Formula	Symmetry	Case	Functional	Remark	Result
Rb2CuTaSe4	Fddd	T = 300 K	r²SCAN+rVV10	-	κ_lat 0.74 W/(m K); phonon thermal conductivity of the isotopically pure crystal 0.75 W/(m K); κ_L at 100 nm grain size 0.62 W/(m K); lattice contribution to the thermal diffusivity 0.57 mm²/s; isochoric heat capacity Cv 1.31 MJ/(m³ K); heat-capacity-weighted mean anharmonic linewidth relative to frequency (%) 4.2
Hf3Si2	P4/mbm	T = 600 K	r2SCAN	metallic, and in good metals electrons carry most of the heat; by r2SCAN, their part is 21 W/(m K) at 300 K; the lattice part leaves out scattering by electrons, so may be too high	κ_lat 15 W/(m K); phonon thermal conductivity of the isotopically pure crystal 16 W/(m K); κ_L at 100 nm grain size 8.9 W/(m K); lattice contribution to the thermal diffusivity 6.9 mm²/s; isochoric heat capacity Cv 2.25 MJ/(m³ K); heat-capacity-weighted mean anharmonic linewidth relative to frequency (%) 0.51
CuAlSnS4	Imma	T = 600 K	r2SCAN	-	lattice thermal conductivity (κ_l) along [100] 3.1 W/(m K); b-axis lattice thermal conductivity 3.1 W/(m K); κ_L,c 2.8 W/(m K)
LiSr2NH2	Pnma	T = 300 K	r2SCAN	-	lattice thermal conductivity (κ_l) along [100] 3.3 W/(m K); b-axis lattice thermal conductivity 7.0 W/(m K); κ_L,c 2.0 W/(m K)